## SnTlSrLi [R3m]
r²SCAN results
ΔE_f: -0.54 eV per atom

## NbAlBa₂O₆ [Fm3̄m], substitutional nitrogen impurity at the oxygen site (N(O)), growth conditions most conducive to defect formation
r2SCAN with HSE06 band edges results
formation energy ΔE_f with the Fermi level at the center of the bandgap: 1.75 eV

## Al₁₂Mg₁₆S [R3m]
r²SCAN results
computed bandgap energy: 0.00 eV

## NbRb₂OF₅ [I4mm]
r2SCAN + spin-orbit coupling results
VB spin splitting: 3 meV
conduction band spin-splitting energy: 0.00 meV

## SnHPO₄ [P2₁/c]
r2SCAN+rVV10 results
V_zz at the P nucleus: -1.90 ×10²¹ V/m²
phosphorus electric field gradient (EFG) asymmetry parameter: 0.79

## Tl2CeP2S7 [P21/c]
GGA-PBE results
μ_spin(Ce): 0.95 μB

## Mn₂SrF₆ [P3̄1m], temperature: 300 K
r2SCAN+U results
a-axis lattice thermal conductivity of a single 100 nm grain: 2.6 W/(m·K)
intragrain lattice thermal conductivity along b for a grain size of 100 nm: 2.6 W/(m·K)
intragrain lattice thermal conductivity along c for a grain size of 100 nm: 2.1 W/(m·K)

## InAgBa₄Se₆ [P2₁/c]
r2SCAN+rVV10 results
average Ag Bader charge: 0.21 e
average Ba Bader charge: 1.45 e
average In Bader charge: 1.05 e
average Se Bader charge: -1.18 e

## V₂Sr₄O₉ [P3̄c1], valence-band holes
r2SCAN + spin-orbit coupling results
remark: The holes are so heavy that they may hop rather than move in bands, which the calculation assumes
thermopower S with 1e+18 carriers/cm³ at 900 K: 854 uV/K
thermopower S with 1e+19 carriers/cm³ at 900 K: 655 uV/K
thermopower S with 1e+20 carriers/cm³ at 900 K: 456 uV/K
thermopower S with 1e+21 carriers/cm³ at 900 K: 256 uV/K

## C₂₄H₂₂Cl₂N₄O₆ [P1̄]
r2SCAN+rVV10 results
average C Bader charge: 0.40 e
average H Bader charge: 0.16 e
average O Bader charge: -1.18 e
average N Bader charge: -1.36 e
average Cl Bader charge: -0.26 e

## Co8Ge [I4/mmm], double counting: fixed, bands: pbesol, kelvin: 600
PBEsol+DMFT at 600 K with a fixed double counting results
DMFT magnetic-ion character of the band-edge states (lesser of the two edge values, 0 if there is no gap or a broad band defines it): 0.00 %

## BiAlO₃ [C2/m]
WC results
electron effective mass m*: 0.73 m₀

## InPd₆Ba₂B [R3̄m]
r²SCAN results
interband part of Im ε(ω) at a photon energy of 3 eV: 8.7
interband part of Im ε(ω) at a photon energy of 5 eV: 5.0

## cubic MgO(100) deposited on tetragonal SrTiN₂(001)
r2SCAN+rVV10 with HSE06 band edges results
barrier height for holes going from MgO to SrTiN₂: -2.42 eV
barrier height for electrons going from SrTiN₂ to MgO: 2.36 eV

## Cu₃Zn₃Au₂ [Pmmn], 2/2 superlattice
GGA-PBEsol results
V/N: 13.7 Å³/atom

## TaCu₂RbTe₄ [Ama2], valence-band holes
r2SCAN + spin-orbit coupling results
remark: The undoped crystal's own electrons and holes change the coefficient by 10 μV/K or more up to 10¹⁸ per cm³ at 900 K, and the second set's often at heavier doping and lower temperature too. Those values hang on the gap, and on giving electrons and holes the same relaxation time. r2SCAN usually makes a gap too narrow. HSE06 gives these bands a gap of 1.70 eV
(S²σ/τ)_max at T = 300 K: 7.5 ×10¹⁰ W/(m K² s)
(S²σ/τ)_max at T = 600 K: 17 ×10¹⁰ W/(m K² s)
(S²σ/τ)_max at T = 900 K: 24 ×10¹⁰ W/(m K² s)

## Ir₃Ni₄ [I4/mmm]
r²SCAN results
PDOS(E_F) of nickel 3d orbitals per eV per atom of Ni: 1.17
PDOS(E_F) of iridium 5d orbitals per eV per atom of Ir: 0.86

## Ga₉Mn₃Y [C2/m], uniaxially strained by +1.5% along [001]
GGA-PBEsol results
V/N: 15.1 Å³/atom

## InK₃C₁₂O₁₂F₁₈ [P3̄]
r2SCAN + spin-orbit coupling results
VB spin splitting: 0.00 meV
spin-splitting parameter α of the valence band: 0.00 eV Å
conduction band spin-splitting energy: 0.00 meV
conduction band spin splitting parameter α_c: 0.00 eV Å

## C₈H₈BiCl₃N₄ [P1̄]
r2SCAN+rVV10 results
electron effective mass along [101]: 2.4 m₀
electron effective mass at 2° from the normal to the ac plane: 47 m₀

## SbSiTe₃ [R3̄], self-trapped hole polaron
r2SCAN+rVV10 results
remark: no self-trapped carrier was found
self-trapping energy E_ST: 0.00 eV

## Cu₈Ni₂IrRu [I4/mmm]
r²SCAN results
ΔE_f: 0.12 eV per atom

## Rh₃Zr₂Hf₃ [Immm]
r²SCAN results
spectral width of the hyperbolic regime: 0.00 eV
avg. Im ε_inter for λ from 800 to 2500 nm: 46

## GeGaSbSe [P3m1]
rev-vdW-DF2 results
softest optical mode frequency at q = 0 (negative if unstable): 48.31 cm⁻¹